Computed values

formula & symmetry & functional & remark & result \\
\hline
niobium germanide (Nb3Ge5) & P-421m, #113 & r2SCAN & - & cell volume (16 atoms) 267.7 Å³; volume per atom 16.73 Å³ \\
KLiSe & P4/nmm & r2SCAN+rVV10 & - & conventional cell volume 143.5 Å³; number of formula units Z 2 \\
Hg2STe & R-3m, #166 & PBE & - & unit-cell volume (hexagonal axes, 12 atoms) 291.5 Å³ \\
Ti-Ta-W compound TiTa2W3 & Cmm2, #35 & EAM (force field) & - & cell volume 201.6 Å³; number of atoms in the cell 12 \\
chromium niobium sulfide (CrNbS2) & Pc, #7 & r2SCAN+rVV10 & - & unit-cell volume 127.5 Å³; number of atoms in the cell 8; volume per atom 15.94 Å³ \\
cesium silver chloride (Cs2AgCl4) & I4/mmm, #139 & r2SCAN+rVV10 & - & cell volume V 878.1 Å³; number of formula units Z 4 \\
YSbO4 & I41/amd, #141 & r2SCAN & - & unit-cell volume (24 atoms) 351.9 Å³ \\
Ca3GeO & Imma & HSE06 & - & cell volume 420.3 Å³; number of formula units Z 4; volume per atom 21.01 Å³ \\
Fe-Co-Ni compound Fe3Co2Ni & Cmmm, #65 & EAM (force field) & doubtful: it relaxed to a cell whose proportions differ from the given one's by over 8% & unit cell volume (Z = 2) 137.1 Å³ \\
NbMoW2S4Se4 & P-6m2 & PBE+D3(BJ) & - & cell volume (12 atoms) 225.7 Å³ \\
Zn2Cd2TeS3 & Cm, #8 & PBEsol & - & cell volume 768.4 Å³; number of formula units Z 4 \\
InAl3AsSb3 & Cm, #8 & MACE-MPA-0 (machine-learned potential) & - & conventional cell volume 471.8 Å³; number of formula units Z 2 \\
Sc-Rh-Pb compound Sc6Rh8Pb3 & P4/mmm, #123 & r2SCAN & - & volume of the conventional unit cell 611.7 Å³; number of formula units Z 2; volume per atom 17.99 Å³ \\
W2GeSi3 & Amm2, #38 & SevenNet-0 (machine-learned potential) & - & unit cell volume 169.5 Å³; number of formula units Z 2; volume per atom 14.13 Å³ \\
In16BAs15 & I-43m, #217 & r2SCAN+rVV10 & - & cell volume V (Z = 2) 1755 Å³ \\
tin germanide (SnGe) & F-43m, #216 & r2SCAN & - & volume of the conventional unit cell 230.2 Å³; number of formula units Z 4 \\
MnV2O4 & I41/amd & r2SCAN & - & unit cell volume 304.4 Å³; number of atoms in the cell 28; volume per atom 10.87 Å³ \\
lutetium yttrium telluride (LuYTe3) & R-3, #148 & r2SCAN+rVV10 & - & unit-cell volume (hexagonal axes) 1028 Å³; number of atoms in the cell 30 \\
CsO2Cl & Cmcm, #63 & r2SCAN & - & volume of the unit cell (Z = 4) 369.8 Å³; volume per atom 23.11 Å³ \\
CrTiO3 & R3c & r2SCAN & - & unit-cell volume (hexagonal axes, 30 atoms) 299.1 Å³; volume per atom 9.970 Å³ \\
Fe3GaAl2 & P4/mmm & MACE-MPA-0 (machine-learned potential) & - & unit-cell volume 71.81 Å³; number of atoms in the cell 6; volume per atom 11.97 Å³ \\
K4I3Cl & Pm-3m, #221 & PBE & - & unit-cell volume (8 atoms) 347.5 Å³; volume per atom 43.44 Å³ \\
aluminum indium phosphide (AlIn3P4) & Cm, #8 & r2SCAN & - & unit cell volume 388.8 Å³; number of formula units Z 2 \\
scandium bismuth selenide (Sc4Bi3Se) & Cmmm, #65 & r2SCAN & - & volume of the unit cell 408.3 Å³; number of formula units Z 2; volume per atom 25.52 Å³ \\
gold zinc germanide (Au5Zn4Ge) & P4/mmm, #123 & PET-OMat-S (machine-learned potential) & doubtful: it relaxed to a cell whose proportions differ from the given one's by over 8% & cell volume (Z = 1) 167.6 Å³ \\
rock-salt ZrS & - & r2SCAN & - & conventional cell volume (Z = 4) 142.5 Å³ \\
GaTbTeO6 & P312, #149 & r2SCAN & - & unit cell volume 111.0 Å³; number of atoms in the cell 9 \\
keatite (SiO2) & P43212, #96 & PBEsol & - & unit-cell volume 516.3 Å³; number of formula units Z 12 \\
Eu-Ag compound EuAg5 & F-43m, #216 & PBEsol+U & - & unit cell volume (Z = 4) 473.6 Å³ \\
Ca-Mg-Cu-Ag compound Ca6Mg2Cu3Ag & I4mm, #107 & PBEsol & - & cell volume V (Z = 2) 593.8 Å³ \\
tantalum zinc gallium silicide (TaZnGaSi) & I-4m2, #119 & HSE06 & - & volume of the unit cell 120.0 Å³; number of formula units Z 2; volume per atom 15.00 Å³ \\
AlGa4As2P2Sb & Cm, #8 & PBEsol & - & cell volume (20 atoms) 453.9 Å³ \\